{"compound": "HfAgAuZn", "space_group": "F-43m", "method": "r2SCAN meta-GGA", "unit cell volume [Å³]": 277.0, "number of atoms in the cell": 16}
{"compound": "RhCo2", "space_group": "P4/nmm", "method": "DFT (PBEsol)", "unit cell volume (6 atoms) [Å³]": 69.35}
{"compound": "half-Heusler HfNiSn", "method": "r2SCAN meta-GGA", "unit cell volume [Å³]": 223.7, "number of atoms in the cell": 12}
{"compound": "Sr9In3N2", "space_group": "P-3m1", "method": "r2SCAN meta-GGA", "cell volume V (14 atoms) [Å³]": 459.9}